## CaAgGa6 (P4/mmm, No. 123)
r²SCAN results
V_zz at the Ca nucleus: 0.22 ×10²¹ V/m²
electric field gradient asymmetry η at the calcium nucleus: 0.00
magnitude of the Ca quadrupole coupling constant: 0.218 MHz
highest NQR transition frequency for Ca: 0.047 MHz
V_zz at the Ag nucleus: 3.60 ×10²¹ V/m²
electric field gradient asymmetry η at the silver nucleus: 0.00

## AgGaAl4S8 (P-42m), holes
HSE06 with spin–orbit coupling results
maximum power factor per unit relaxation time (PF/τ) at room temperature: 17 ×10¹⁰ W/(m K² s)
maximum power factor per unit relaxation time (PF/τ) at 600 K: 33 ×10¹⁰ W/(m K² s)
maximum power factor per unit relaxation time (PF/τ) at 900 K: 45 ×10¹⁰ W/(m K² s)